{"compound": "Ba3Sn4Ge2 (barium tin germanide)", "space_group": "C2/m, No. 12", "method": "r2SCAN meta-GGA", "magnetic moment [μB/formula unit]": 0.00}
{"compound": "orthorhombic chromium diiodide", "method": "r2SCAN+rVV10", "magnetic moment [μB/formula unit]": 0.00}
{"compound": "SrCaMn2O5 (strontium calcium manganese oxide)", "space_group": "Pmmm, No. 47", "method": "DFT (PBEsol)", "remark": "another spin order may be lower", "magnetic moment [μB/formula unit]": 6.86}
{"compound": "Na6Si2O7 (hexasodium disilicate)", "space_group": "P1, No. 1", "method": "DFT-LDA", "magnetic moment [μB/formula unit]": 0.00}
{"compound": "Cd2GaC", "space_group": "P-31m", "method": "r2SCAN meta-GGA", "magnetic moment [μB/formula unit]": 0.00}
{"compound": "Ta5CoGe2", "space_group": "I4/mcm", "method": "DFT (PBE)", "magnetic moment [μB/formula unit]": 0.00}
{"compound": "HfVH3 (hafnium vanadium hydride)", "space_group": "Cmcm, No. 63", "method": "optB88-vdW", "remark": "another spin order may be lower", "magnetic moment [μB/formula unit]": 0.59}
{"compound": "CoCr2SeS3", "space_group": "Imm2", "method": "r2SCAN meta-GGA", "magnetic moment [μB/formula unit]": 3.00}
{"compound": "ScNi4P3 (scandium nickel phosphide)", "space_group": "P4/mmm, No. 123", "method": "r2SCAN meta-GGA", "magnetic moment [μB/formula unit]": 0.00}
{"compound": "CoC4N2H8O4", "space_group": "C2/m, No. 12", "method": "r2SCAN+D3(BJ)", "remark": "another spin order may be lower", "magnetic moment [μB/formula unit]": 3.00}
{"compound": "Ta-Ga-Co compound Ta2Ga5Co", "space_group": "C222, No. 21", "method": "DFT (PBEsol)", "remark": "doubtful: it relaxed to a cell whose proportions differ from the given one's by over 8%; another spin order may be lower", "magnetic moment [μB/formula unit]": 0.84}
{"compound": "CuTi(PO4)2", "space_group": "P1", "method": "r2SCAN meta-GGA", "magnetic moment [μB/formula unit]": 1.00}